First-principles data

When CCr<sub>2</sub>Ge<sub>2</sub>Sc<sub>2</sub> (I4/mmm) is calculated with r²SCAN, the Sc 3d PDOS per atom integrated over occupied states is 1.8, the DOS-weighted average of E − E<sub>F</sub> over occupied Sc 3d states is -2.27 eV, the Cr 3d PDOS per atom integrated over occupied states is 5.0, the DOS-weighted average of E − E<sub>F</sub> over occupied Cr 3d states is -2.53 eV, the Ge 4s PDOS per atom integrated over occupied states is 1.4 and the DOS-weighted average of E − E<sub>F</sub> over occupied Ge 4s states is -9.05 eV.